{"compound": "CaAu6Bi2", "space_group": "P3m1", "system": "(0001) surface", "method": "DFT-r2SCAN", "remark": "on the Bi side of (0001), next to Au", "r2SCAN H2(g) dissociative chemisorption barrier [eV]": 0.763, "r2SCAN final-state (FS) energy of H2 split into neighbouring adsorbates [eV]": 0.57, "DFT-r2SCAN transition-state energy for bond cleavage in H2 [eV]": 0.76}